DFT results

VSr3O6 (No. 36) / r2SCAN shifted to the HSE06 gap / computed onset above band gap 0.02 eV / onset of direct absorption at 10 per μm 2.38 eV / direct absorption at 589 nm 0.00 per μm / efficiency of an ideal solar cell 0.5 μm thick by direct absorption 13.9 %
IrGd6Cl10 (No. 2) / r2SCAN+rVV10 shifted to the HSE06 gap / computed onset above band gap 0.11 eV / onset of direct absorption at 10 per μm 1.52 eV / direct absorption at 589 nm 13 per μm / efficiency of an ideal solar cell 0.5 μm thick by direct absorption 15.3 %
FeTi3V2(PO4)6 (R3) / r2SCAN+U shifted to the HSE06 gap / computed onset above band gap 0.11 eV / onset of direct absorption at 10 per μm 1.49 eV / direct absorption at 589 nm 3.5 per μm / efficiency of an ideal solar cell 0.5 μm thick by direct absorption 22.0 %
CrMg2LaN4 (No. 31) / r2SCAN shifted to the HSE06 gap / computed onset above band gap 0.24 eV / onset of direct absorption at 10 per μm 1.98 eV / direct absorption at 589 nm 33 per μm / efficiency of an ideal solar cell 0.5 μm thick by direct absorption 18.1 %